Computed values

Crystal & Space group & System & Method & Result \\
\hline
Ni2NbSn & Fm-3m & - & PBEsol+DMFT at 600 K with a fixed double counting & relative DMFT spectral weight of the magnetic ions at the poorer gap edge (taken as 0 for no gap or a gap set by a wide band) 0.00 % \\
kagome FeSn & P6/mmm & double counting: fixed, bands: pbesol, kelvin: 600 & PBEsol+DMFT at 600 K with a fixed double counting & relative DMFT spectral weight of the magnetic ions at the poorer gap edge (taken as 0 for no gap or a gap set by a wide band) 0.00 %; average long-lived magnetic moment of the Fe atoms from DMFT 1.60 μ_B \\
orthorhombic FeNb2 & Cmmm & double counting: fixed, bands: r2scan, kelvin: 600 & r²SCAN+DMFT at 600 K with a fixed double counting & relative DMFT spectral weight of the magnetic ions at the poorer gap edge (taken as 0 for no gap or a gap set by a wide band) 0.00 % \\